Computed values

G0W0 from r2SCAN (with r2SCAN's spin-orbit coupling added) gives ZnGeN2 in Pna21, orthorhombic a theoretical Eg^dir (G0W0+SOC) of 3.19 eV and a theoretical Eg,dir − Eg (G0W0+SOC) of 0.00 eV.
G0W0 from r2SCAN (with r2SCAN's spin-orbit coupling added) predicts that Mo2SiSe2S4 in P3m1 has a theoretical Eg^dir (G0W0+SOC) of 1.01 eV and a theoretical Eg,dir − Eg (G0W0+SOC) of 0.00 eV.
G0W0 from r2SCAN (with r2SCAN's spin-orbit coupling added) predicts that Ga2ZnO4 spinel has a theoretical Eg^dir (G0W0+SOC) of 5.23 eV and a theoretical Eg,dir − Eg (G0W0+SOC) of 0.25 eV.
G0W0 from r2SCAN predicts that AlP in P42/mnm, tetragonal has a theoretical Eg^dir (G0W0+SOC) of 2.96 eV and a theoretical Eg,dir − Eg (G0W0+SOC) of 0.07 eV.
G0W0 from r2SCAN predicts that MgP2 in Pna21, orthorhombic has a theoretical Eg^dir (G0W0+SOC) of 2.56 eV and a theoretical Eg,dir − Eg (G0W0+SOC) of 0.26 eV.
G0W0 from r2SCAN gives MgCN2 in R-3m, rhombohedral a theoretical Eg^dir (G0W0+SOC) of 7.19 eV and a theoretical Eg,dir − Eg (G0W0+SOC) of 0.39 eV.
G0W0 from r2SCAN gives α-ScO(OH) in Pnma a theoretical Eg^dir (G0W0+SOC) of 7.66 eV and a theoretical Eg,dir − Eg (G0W0+SOC) of 0.06 eV.
G0W0 from r2SCAN (with r2SCAN's spin-orbit coupling added) gives CdMg2S3 in Cc, monoclinic a theoretical Eg^dir (G0W0+SOC) of 4.30 eV and a theoretical Eg,dir − Eg (G0W0+SOC) of 0.00 eV.
G0W0 from r2SCAN (with r2SCAN's spin-orbit coupling added) predicts that Cs4HfSe4 in I-42m has a theoretical Eg^dir (G0W0+SOC) of 4.60 eV and a theoretical Eg,dir − Eg (G0W0+SOC) of 0.08 eV.
G0W0 from r2SCAN (with r2SCAN's spin-orbit coupling added) gives Tl2Sb2SeS3 in P-1 a theoretical Eg^dir (G0W0+SOC) of 0.87 eV and a theoretical Eg,dir − Eg (G0W0+SOC) of 0.07 eV.